Calculated properties

At the r²SCAN+U+rVV10 level, Mn2GeI6 in P-31m shows a magnetic moment per formula unit of 0.00 μB.
At the rev-vdW-DF2 level, FHY in P4/nmm, no. 129 shows a total moment μ_tot of 0.00 μB per formula unit.
At the r²SCAN+rVV10 level, Ag₂AsS₄Tm in Cm, no. 8 (remark: 4f moments left out) shows a net moment of 0.00 μB/formula unit.
According to LDA, VHf2SeS5 in Cm (remark: another spin order may be lower) has a total magnetic moment per formula unit of 1.00 μB.
According to r2SCAN, Y2N in R-3m has a total magnetic moment per formula unit of 0.00 μB.
At the HSE06 level, As₄K₆Mg₃S₁₄ in I2₁3, no. 199 shows a total spin moment per formula unit of 0.00 μB.
According to PBEsol, the Ti-Co-Cu compound Ti₆CoCu in P6̄m2, no. 187 has a total moment μ_tot of 0.01 μB per formula unit.
At the r2SCAN level, CsZnAlSb₂ (cesium zinc aluminum antimonide) in I4̄m2, no. 119 shows a magnetic moment per formula unit of 0.00 μB.
At the MS0 level, BaNiTe2O8 in R-3 (remark: another spin order may be lower) shows a magnetic moment of 2.00 μB per formula unit.
According to HSE06+D3, MoO₅₆Se₇Te₁₆ in Cm, no. 8 has a magnetic moment per formula unit of 0.00 μB.
According to vdW-DF2, Mn₂CoSi (manganese cobalt silicide) in F4̄3m, no. 216 (remark: doubtful) has a net magnetic moment of 2.98 μB/formula unit.
According to r2SCAN, Mg₄Pd₁₂B (magnesium palladium boride) in Im3̄m, no. 229 has a magnetic moment of 0.00 μB/formula unit.
According to r2SCAN, BeCCaF₂O₃ in Pma2, no. 28 has a total moment μ_tot of 0.00 μB per formula unit.
At the r2SCAN level, the Sr-Ni-Pd compound SrNi₂Pd₃ in P6/mmm, no. 191 shows a magnetic moment of 2.08 μB/formula unit.
At the PBEsol level, La₂Ni₄CoSi₃ (lanthanum nickel cobalt silicide) in P4̄m2, no. 115 (remark: another spin order may be lower) shows a magnetic moment of 2.10 μB/formula unit.
According to BEEF-vdW, the Fe-Co-Ga compound Fe₅CoGa₂ in Pbam, no. 55 has a total spin moment of 13.15 μB/formula unit.